{"formula": "LaSc3Fe", "sg": "Pm-3m", "xc": "r2SCAN", "lightness in the CIE L*a*b* color space": 81, "CIE a*": -2, "CIELAB b* (+ yellow, − blue)": 0.00, "C*_ab": 2}